Computed values

Calculations on PtNi3Ge2Si2 (space group #38) with PBEsol yield a volume of the unit cell of 209.8 Å³, a number of atoms in the cell of 16 and a volume per atom of 13.11 Å³.

Calculations on CrIrSi2 (space group #14) with r2SCAN yield a volume of the unit cell (Z = 4) of 219.7 Å³ and a volume per atom of 13.73 Å³.

Calculations on HgMoTe2 (space group #187) with optB86b-vdW yield a volume of the unit cell (Z = 1) of 107.3 Å³ and a volume per atom of 26.82 Å³.

Calculations on CaBiAsO6 (space group #149) with r2SCAN yield a volume of the unit cell (9 atoms) of 117.9 Å³.

With HSE06, we obtain for Ca2CdZnSe2S2 (space group #5) a volume of the unit cell of 455.1 Å³, a number of formula units Z of 2 and a volume per atom of 28.44 Å³.

Calculations on LiSi2P3 (space group #44) with rev-vdW-DF2 yield a volume of the unit cell of 230.1 Å³ and a number of atoms in the cell of 12.

With PET-OMat-S (machine-learned potential), we obtain for CoRhAl4 (space group #166) a volume of the unit cell (hexagonal axes) of 288.0 Å³ and a number of formula units Z of 3.

With N12, we obtain for Ga5P4Sb (space group Cm) a volume of the unit cell (20 atoms) of 426.2 Å³.

Calculations on cubic perovskite calcium metastannate (space group #221) with r2SCAN+D3(BJ) yield a volume of the unit cell of 64.44 Å³, a number of formula units Z of 1 and a volume per atom of 12.89 Å³.

Calculations on CdGaSbS (space group #160) with PET-OMat-S (machine-learned potential) yield a volume of the unit cell (hexagonal axes) of 338.3 Å³ and a number of atoms in the cell of 12.

Calculations on MgRhZn (space group #6) with r2SCAN yield a volume of the unit cell of 88.97 Å³ and a number of formula units Z of 2.

Calculations on Ca2Mn2Ni15 (space group R-3m) with r2SCAN yield a volume of the unit cell (hexagonal axes) of 723.3 Å³, a number of atoms in the cell of 57 and a volume per atom of 12.69 Å³.

With r2SCANh, we obtain for Ga3Al2P4Sb (space group #160) a volume of the unit cell (hexagonal axes) of 655.2 Å³ and a number of atoms in the cell of 30.

Calculations on zinc fluorogermanate (ZnGeF6) (space group #148) with r2SCAN yield a volume of the unit cell (hexagonal axes) of 283.2 Å³ and a number of atoms in the cell of 24.

With LDA, we obtain for VRu4Be3 (space group #229) a volume of the unit cell (Z = 2) of 176.0 Å³ and a volume per atom of 11.00 Å³.

Calculations on Li2AuPS4 (space group #1) with r2SCAN yield a volume of the unit cell (Z = 1) of 162.4 Å³.

Calculations on SrCu2O2 (space group #122) with r2SCAN yield a volume of the unit cell (Z = 4) of 345.0 Å³ and a volume per atom of 17.25 Å³.

With PBEsol, we obtain for Cu2Cr3TaS8 (space group #166) (remark: not the ground state) a volume of the unit cell (hexagonal axes, 42 atoms) of 700.9 Å³.

With r2SCAN, we obtain for HgZn3S2Te2 (space group #156) a volume of the unit cell (8 atoms) of 203.7 Å³.

Calculations on BaCoBi2 (space group #63) with PBEsol yield a volume of the unit cell of 440.7 Å³ and a number of atoms in the cell of 16.

Calculations on Ta3NbSe10 (space group P4mm) with MACE-MPA-0 (machine-learned potential) yield a volume of the unit cell of 565.1 Å³ and a number of atoms in the cell of 14.

With r2SCAN, we obtain for CaSn2S3 (space group #164) a volume of the unit cell of 146.6 Å³ and a number of atoms in the cell of 6.

With r2SCAN, we obtain for LuCo4B4 (space group #137) a volume of the unit cell (18 atoms) of 169.2 Å³.

With LDA, we obtain for AuCu2In (space group P4/mmm) a volume of the unit cell of 58.25 Å³, a number of atoms in the cell of 4 and a volume per atom of 14.56 Å³.